Calculated properties

r²SCAN gives BaSr3Pt5 (Cmc21) a unit cell volume (36 atoms) of 920.2 Å³.
r²SCAN predicts that Mg₃PdAg₂ (P3̄m1) has a unit cell volume (12 atoms) of 206.5 Å³.
r²SCAN+rVV10 predicts that Tl2HgUS4 (P2/m) has a unit cell volume of 235.0 Å³ and a number of atoms in the cell of 8.
GGA-PBE predicts that thenardite (sodium sulfate) has a unit cell volume of 740.9 Å³ and a number of atoms in the cell of 56.
r²SCAN gives Cs₆BaCl₈ (Fm3̄m) a unit cell volume of 2734 Å³ and a number of formula units Z of 4.
GGA-PBE gives hessite (silver telluride) a unit cell volume (Z = 4) of 281.5 Å³ and a volume per atom of 23.46 Å³.
GGA-PBE gives Ag₃Cu₃Sn₂ (Pm) a unit cell volume of 138.7 Å³ and a number of formula units Z of 1.
AM05 predicts that copper thiophosphate (Cu₃PS₄) (Pmn2₁) has a unit cell volume (16 atoms) of 269.1 Å³.
PBEsol+D3(BJ) gives 2H-copper aluminum oxide (P6₃/mmc) a unit cell volume of 78.54 Å³ and a number of formula units Z of 2.
r²SCAN predicts that MgYPt₄Al₂ (R3̄m) has a unit cell volume (hexagonal axes) of 407.0 Å³, a number of atoms in the cell of 24 and a volume per atom of 16.96 Å³.
r²SCAN+rVV10 gives Li₂BaSrSb₂ (P6₃/mmc) a unit cell volume of 355.1 Å³, a number of atoms in the cell of 12 and a volume per atom of 29.59 Å³.
EAM (force field) gives AgZr2Al (P4/mmm) a unit cell volume (Z = 1) of 82.26 Å³.